Simulation summary

According to PBE+U, monoclinic Na6Li2Fe5O10 (Cm, No. 8) has a unit-cell volume of 642.2 Å³ and a number of atoms in the cell of 46.

At the HSEsol level, monoclinic potassium bromoplatinate (P21/c, No. 14) shows a volume of the unit cell of 542.9 Å³ and a number of atoms in the cell of 18.

According to MACE-MPA-0+D3(BJ) (machine-learned potential), monoclinic CaOBr (C2/m, No. 12) has a volume of the unit cell of 260.5 Å³ and a number of atoms in the cell of 12.

According to DFT (r2SCAN), orthorhombic In2CrTeO8 (Cmmm, No. 65) has a unit cell volume of 281.5 Å³, a number of atoms in the cell of 24 and a volume per atom of 11.73 Å³.